crystal  space group  theory  remark  total magnetic moment [μB per formula unit]
Ga₁₂IrSc₄  Im-3m  r2SCAN  -  0.00
CuThCsPo₃  P2₁/m  r2SCAN+rVV10  -  0.00
zirconium monogermanide  Pnma  r2SCAN  -  0.00
magnesiochromite (magnesium chromite)  -  r2SCAN0  in its own antiferromagnetic order  0.00
LaMg2Cd  Fm-3m  PBE  -  0.00
Si₂CrMo₂N₅  R3m  PBEsol  not the ground state; doubtful  2.11
SrMnAsF  P4/nmm  r2SCAN  -  0.00
AlAuPd₈  P4/m  r2SCAN  the magnetic order is undecided  0.52
Ba7LaZn4W4O24  P-43m  r2SCAN  the magnetic order is undecided  0.94
Ga3S4  P1  r2SCAN+rVV10  -  0.00
Ga5SbAs4  Cmc21  r2SCAN  -  0.00
HfMnRhNi  F-43m  WC  another spin order may be lower  4.27
CoAgF₃  R-3c  r2SCAN+U  -  0.00
AlVMo2O6  R32  r2SCAN+U  -  0.00
Al₂Er₆Ge₇  C2/m  r2SCAN  4f moments left out  0.00
β-TaON  P21/c  HSE06  -  0.00
Rh₃Ni₇  C2/m  r2SCAN  -  8.79
CoPd3  Pm-3m  r2SCAN  -  3.19
Co₂LuGe₂  I4/mmm  r2SCAN  -  0.00
CoSeBr  Pmmn  rVV10  -  0.08
triclinic niobium trisulfide  -  r2SCAN  -  0.00
Sc₄SeS₃  R-3m  r2SCAN+rVV10  -  0.00
MnV₂Si  Fm-3m  LDA  -  0.23
Co₂AgTi  P4/mmm  LDA  another spin order may be lower  0.77